Computed values

When monoclinic Sn2PTeSe3 (C2, monoclinic) is calculated with r²SCAN, the cell volume V (Z = 4) is 796.7 Å³.
We ran r²SCAN on tetragonal BHfN2Cl (I-4m2, tetragonal) and found that its cell volume V (10 atoms) is 135.0 Å³.
When Cu2ZnSiSe3S (Cm) is calculated with HSE, the cell volume V (16 atoms) is 330.2 Å³.
When tetragonal BaMo2Ge2 (I4/mmm, tetragonal) is calculated with r²SCAN, the cell volume V (Z = 2) is 222.2 Å³ and the volume per atom is 22.22 Å³.
We ran r²SCAN on orthorhombic SrCaAuSi3 (Fmmm, orthorhombic) and found that its cell volume V (48 atoms) is 1078 Å³.
When orthorhombic Mg3AuAl2 (Pmma, orthorhombic) is calculated with GGA-PBEsol, the cell volume V is 219.7 Å³ and the number of formula units Z is 2.
When monoclinic C4O6 (P21/c, monoclinic) is calculated with SevenNet-0+D3(BJ) (machine-learned potential) (remark: doubtful: it relaxed to a cell whose proportions differ from the given one's by over 8%), the cell volume V (20 atoms) is 215.5 Å³.
When B2 RuGa is calculated with GGA-PBEsol, the cell volume V is 26.70 Å³ and the number of atoms in the cell is 2.
We ran Stillinger-Weber (force field) on orthorhombic ordered ZnS0.4Se0.4Te0.2 (Imm2, orthorhombic) and found that its cell volume V is 459.2 Å³ and its number of atoms in the cell is 20.
When orthorhombic HfTi2C4 (Immm, orthorhombic) is calculated with SCAN+rVV10, the cell volume V (14 atoms) is 131.2 Å³ and the volume per atom is 9.373 Å³.
When tetragonal Cs4CdBi2 (P42/mnm, tetragonal) is calculated with r²SCAN+rVV10, the cell volume V is 691.7 Å³ and the number of formula units Z is 2.
We ran GGA-PBEsol on monoclinic Co4Pt4NiRh5 (Pm, monoclinic) and found that its cell volume V (Z = 1) is 183.3 Å³ and its volume per atom is 13.09 Å³.